HSE06 run on β-Si3N4 (P63/m), B on Si's site next to P on Si's site (remark: some electrons of B_Si–P_Si(-4) may be the host's own; B_Si–P_Si(-4) may not be converged) finished: total magnetization for charge state q = -4 = 0 μ_B
HSE06 run on sinoite (disilicon dinitride oxide), V_O-C_N complex finished: total magnetization for charge state q = +2 = 1 μ_B, total magnetization for charge state q = +1 = 0 μ_B, total magnetization for charge state q = 0 = 1 μ_B, total magnetization for charge state q = -1 = 0 μ_B, total magnetization for charge state q = -2 = 1 μ_B